formula  space group  method  remark  result
dihafnium sulfide  P6₃/mmc  PBEsol  -  conventional cell volume 113.1 Å³; number of formula units Z 2
Hf₂CAs  R3m  mBEEF  -  unit cell volume (hexagonal axes) 184.9 Å³; number of atoms in the cell 12
L10 titanium monoaluminide  -  EAM (force field)  -  volume of the unit cell 34.78 Å³; number of atoms in the cell 2
Hg₂PBr  R3m  PBE+D3(BJ)  -  unit cell volume (hexagonal axes, 12 atoms) 357.0 Å³; volume per atom 29.75 Å³
CaYAl₈  Cmmm  PBE  -  cell volume 411.0 Å³; number of formula units Z 2
ZrNiSi  P6₃mc  SevenNet-l3i5 (machine-learned potential)  doubtful: it relaxed to a cell whose proportions differ from the given one's by over 8%  unit cell volume (6 atoms) 93.20 Å³
PbSnSeTe  Pmm2  vdW-DF2  -  volume of the conventional unit cell 287.8 Å³; number of atoms in the cell 8
IBrCl2  P-1  vdW-DF3-opt2  -  unit cell volume 249.5 Å³; number of formula units Z 2
TlBaBiF₆  P6̄  HSEsol  -  unit cell volume (Z = 1) 144.8 Å³; volume per atom 16.09 Å³
KNa₄I₅  R3̄m  r²SCAN  -  unit cell volume (hexagonal axes) 1072 Å³; number of formula units Z 3
Fe3Au  Pm-3m  PBEsol  -  volume of the unit cell 50.99 Å³; number of formula units Z 1
TaPdNiTe₃  P2₁/m  r²SCAN+D3(BJ)  -  unit cell volume (Z = 2) 282.9 Å³
Sc₃Pt₂Ag  P4/mmm  MACE-MPA-0 (machine-learned potential)  -  conventional cell volume (Z = 1) 112.2 Å³
Sc₂GeS  R3̄m  HSE06  -  unit cell volume (hexagonal axes, Z = 3) 233.4 Å³; volume per atom 19.45 Å³
PbCoTc₂O₆  R3  r²SCAN+U  -  volume of the unit cell (hexagonal axes, Z = 3) 352.8 Å³
LaMg₃Sb₅Se₆S₆  Cm  r²SCANh  -  conventional cell volume (Z = 2) 1156 Å³
GdC  Fm3̄m  PET-OMat-S (machine-learned potential)  -  unit cell volume (8 atoms) 135.4 Å³
La₂CuTiO₆  C2/c  HSE06  -  unit cell volume 1018 Å³; number of formula units Z 8; volume per atom 12.72 Å³
LiCoAs  P4/nmm  r²SCAN  -  volume of the unit cell (Z = 2) 85.98 Å³
V5C2  C2/c  r²SCAN  -  volume of the conventional unit cell (Z = 4) 296.0 Å³
LaZnSbO  P4/nmm  HSE06  -  volume of the unit cell (8 atoms) 171.8 Å³
NbAs2  C2/m  r²SCAN  -  unit-cell volume 218.3 Å³; number of atoms in the cell 12
Hg₂Zn₃S₂Te₃  Imm2  HSE12+SOC  -  volume of the conventional unit cell 544.5 Å³; number of formula units Z 2
ThPt4Ga6  P-6m2  r²SCAN  -  unit cell volume 188.3 Å³; number of formula units Z 1